Computed values

According to LDA, SrLuCuS3 (space group Cmcm) has a cell volume V (Z = 4) of 470.2 Å³.

According to PET-OMat-S (machine-learned potential), SrMgZn2Si2 (space group P-3m1) has a cell volume V (6 atoms) of 122.3 Å³ and a volume per atom of 20.38 Å³.

At the r²SCAN+rVV10 level, CsTaTeO6 (space group P312) shows a cell volume V of 161.4 Å³, a number of atoms in the cell of 9 and a volume per atom of 17.93 Å³.

At the r²SCAN+rVV10 level, Pd2S3 (space group R-3m) shows a cell volume V (hexagonal axes) of 246.5 Å³ and a number of formula units Z of 3.

At the r²SCAN level, Cs2Mo3O10 (space group C2/c) shows a cell volume V of 1171 Å³ and a number of formula units Z of 4.

According to PET-MAD-S 1.6 (machine-learned potential), SiGe3 (space group Imm2) has a cell volume V of 354.0 Å³ and a number of formula units Z of 4.

According to MACE-MPA-0 (machine-learned potential), Cs2PbSe2O8 (space group R-3m) has a cell volume V (hexagonal axes, 39 atoms) of 758.7 Å³.

According to GGA-PBEsol, Au2CdGeS4 (space group Pmn21) has a cell volume V of 353.7 Å³, a number of formula units Z of 2 and a volume per atom of 22.11 Å³.

At the HSE level, lithium peroxide (space group Immm) shows a cell volume V (8 atoms) of 67.78 Å³ and a volume per atom of 8.472 Å³.

At the GGA-PBE level, Sr2ZrNbO6 (space group C2/m) shows a cell volume V of 274.3 Å³ and a number of atoms in the cell of 20.

According to r²SCAN+rVV10, InGa3Sb4 (space group P-43m) has a cell volume V of 239.6 Å³ and a number of formula units Z of 1.

At the HSE level, TiRhPdAg (space group Pmmm) shows a cell volume V of 59.75 Å³, a number of atoms in the cell of 4 and a volume per atom of 14.94 Å³.

At the GGA-PBEsol level, In2Ga3BSb6 (space group Pmm2) shows a cell volume V (Z = 1) of 341.2 Å³ and a volume per atom of 28.43 Å³.

According to r²SCAN, Ti4NiSi4 (space group Pnma) has a cell volume V (36 atoms) of 514.1 Å³.

At the r²SCAN level, Mn4As3O (space group Pm) shows a cell volume V (Z = 1) of 132.1 Å³.

At the rev-vdW-DF2 level, ZrSeTe (space group C2/m) shows a cell volume V of 332.9 Å³ and a number of atoms in the cell of 12.

According to PET-MAD-S 1.6 (machine-learned potential), In5GaP6 (space group P3m1) has a cell volume V of 297.7 Å³, a number of atoms in the cell of 12 and a volume per atom of 24.81 Å³.

At the r²SCAN level, AuInSn (space group Amm2) shows a cell volume V (24 atoms) of 586.6 Å³.

At the SevenNet-0 (machine-learned potential) level, PtCu2In (space group I-4m2) shows a cell volume V (Z = 2) of 120.2 Å³.

According to r²SCAN, La2Ga2In2O (space group I4/mmm) has a cell volume V of 345.3 Å³, a number of atoms in the cell of 14 and a volume per atom of 24.67 Å³.

At the GGA-PBEsol level, WRh3 (space group P63/mmc) shows a cell volume V (8 atoms) of 111.6 Å³ and a volume per atom of 13.94 Å³.

At the GGA-PBE level, rubidium lead bromide (space group Pnma) shows a cell volume V of 760.8 Å³, a number of formula units Z of 4 and a volume per atom of 38.04 Å³.

According to GFN1-xTB (tight binding), SiGe (space group I-4m2) has a cell volume V of 276.7 Å³ and a number of formula units Z of 6.

According to r²SCAN+D4, thorium nitride iodide (space group R-3m) has a cell volume V (hexagonal axes) of 478.3 Å³ and a number of formula units Z of 6.

According to PET-MAD-S 1.6 (machine-learned potential), β-Zn2V2O7 (space group C2/m) (remark: doubtful: it relaxed to a cell whose proportions differ from the given one's by over 8%) has a cell volume V of 265.8 Å³ and a number of atoms in the cell of 22.

At the r²SCAN level, Ga3O4 (space group P63mc) shows a cell volume V (Z = 8) of 649.6 Å³ and a volume per atom of 11.60 Å³.

At the r²SCAN level, Rb2YCuSb2 (space group P-4m2) shows a cell volume V of 204.9 Å³ and a number of atoms in the cell of 6.

At the r²SCAN level, ZrMoN2 (space group P-6) shows a cell volume V of 140.7 Å³ and a number of formula units Z of 3.

At the LDA level, Hf2WMoSi8 (space group Cmm2) shows a cell volume V of 342.6 Å³ and a number of formula units Z of 2.

At the r²SCAN level, Mg2CdSe3 (space group Cmc21) shows a cell volume V (24 atoms) of 650.6 Å³.

At the r²SCAN+rVV10 level, TaNi2TeSe (space group Pnma) shows a cell volume V of 369.4 Å³ and a number of atoms in the cell of 20.

According to r²SCAN+rVV10, beta-silver gallium oxide has a cell volume V (Z = 4) of 214.4 Å³.